Simulation summary

- CuO (P42/mmc): r2SCAN+U+rVV10 total spin moment 0.00 μB per formula unit
- Eu2CoAl6 (Fm-3m): PBE total spin moment 0.00 μB per formula unit
- Ni9CdInSnN3 (Amm2): r2SCAN total spin moment 0.00 μB per formula unit
- LiCoO2 (P-1): r2SCAN total spin moment 0.8 μB per formula unit
- In2AlAsP2 (C2): r2SCAN+rVV10 total spin moment 0.00 μB per formula unit
- LaSVO6 (C2/c): r2SCAN (remark: another spin order may be lower) total spin moment 2.00 μB per formula unit
- CrMnCu6 (P4/mmm): PBEsol (remark: not the ground state) total spin moment 8.06 μB per formula unit
- LiMgPtSb (F-43m): r2SCAN total spin moment 0.00 μB per formula unit
- BaSrFe2N6 (Fm-3m): PBEsol+SOC (remark: another spin order may be lower) total spin moment 6.12 μB per formula unit
- La8Ni5B12 (C2/m): PBE total spin moment 0.00 μB per formula unit
- Zn2CrAl3O8 (R-3m): PBEsol+SOC (remark: other calculations of this phase find no net moment) total spin moment 3.00 μB per formula unit
- LaIrBN (P4/nmm): PBE total spin moment 0.00 μB per formula unit
- FeCoB2 (Amm2): LDA+SOC total spin moment 0.48 μB per formula unit
- Cr2PI (Pmn21): SCAN total spin moment 0.02 μB per formula unit
- Mn2CSb (P63/mmc): mBEEF (remark: another spin order may be lower) total spin moment 5.11 μB per formula unit
- Mn4Co5Sn (R-3m): PBE total spin moment 17.0 μB per formula unit